{"compound": "Co3Al2", "space_group": "P4/mmm", "method": "PBEsol", "unit-cell volume [Å³]": 111.2, "number of formula units Z": 2}
{"compound": "V-Ru compound V7Ru5", "space_group": "Cmmm", "method": "r2SCAN", "unit-cell volume (24 atoms) [Å³]": 317.5}